Calculated properties

Calculations on V3Pd2 (I4/mmm) with PET-MAD-S 1.6 (machine-learned potential) yield a lowest Γ-point phonon frequency excluding acoustic modes (imaginary reported as negative) of 105.2 cm^-1. With HSE06, we obtain for Hf on Al's site next to N on O's site in rhombohedral LaAlO3 (R-3c) (remark: Hf_Al–N_O(+5) is lower with its parts further apart; Hf_Al–N_O(+5) may not be converged) a total magnetisation (charge state +5) of 1 μB. Calculations on Ba6PdPtAu2 (R3) with r2SCAN yield a Pd-site V_zz of -0.28 ×10²¹ V/m², an EFG asymmetry (Pd) of 0.00, a Pd quadrupolar coupling constant C_Q (absolute value) of 4.41 MHz and a highest nuclear quadrupole resonance frequency of palladium of 1.32 MHz. With r2SCAN+rVV10, we obtain for ZrMo3Se8 (R-3m) an average volume per atom of 21.8 Å^3/atom. With r2SCAN, we obtain for Ti3CrIr2 (P4/mmm) a N(E_F) of 0.54 per eV per atom. With r2SCAN, we obtain for γ-Ti3O5 (C2/c) a saturation magnetization of 0.27 T and an electron spin polarisation at ε_F of 94 %. With r2SCAN, we obtain for Mo2Rh6Pt (C2/m) a Mo 4d orbital occupancy per atom of 5.0, an occupied Mo 4d band center relative to the Fermi level of -3.12 eV, a Rh 4d orbital occupancy per atom of 8.2, an occupied Rh 4d band center relative to the Fermi level of -3.07 eV, a Pt 5d orbital occupancy per atom of 8.8 and an occupied Pt 5d band center relative to the Fermi level of -4.04 eV. Calculations on LiIn5S4Se4 (P-42m) (uniaxially strained by -2% along [110]) with GLLB-SC yield a calculated electronic band gap of 2.30 eV. Calculations on CuCd2GaS4 (Cm) with HSE06 yield a calculated direct gap E_g^dir of 1.14 eV, a calculated band gap including spin-orbit coupling of 1.13 eV and a calculated direct gap E_g,dir with spin-orbit coupling included of 1.13 eV. Calculations on Tl3Pm2HoSe6 (C2/m) with r2SCAN+rVV10 shifted to the HSE06 gap yield an index of refraction for b-polarized light (589 nm) of 2.99, an a-axis refractive index at 589 nm of 2.99 and a refractive index along c* at a wavelength of 589 nm of 3.07. Calculations on InYAl4 (P-3m1) with r2SCAN yield an average volume per atom of 19.8 Å^3/atom. With HSE06, we obtain for BaCeCuSeS2 (Cmcm) a calculated electronic band gap of 2.18 eV. With r2SCAN, we obtain for rock-salt BaO (Fm-3m) (on the r2SCAN+D4 structure) a high-frequency dielectric constant ε_∞ of 3.88. Experimentally, it has an electronic permittivity of 4 (298 K). Calculations on ScTiSi (P4/nmm) with PBEsol yield a bulk modulus of 109 GPa. Calculations on a tungsten-for-molybdenum substitution (W_Mo) in Mo3Zn (Pm-3n) (1 in every 24 substituted) with r2SCAN+rVV10 yield an electronic DOS in a window of about ±0.4 eV centered on the Fermi energy of 0.660 states/eV per atom. Calculations on CaAg2Se2 (P-3m1) with vdW-DF-C09 yield a lowest Γ-point phonon frequency excluding acoustic modes (imaginary reported as negative) of 74.12 cm^-1.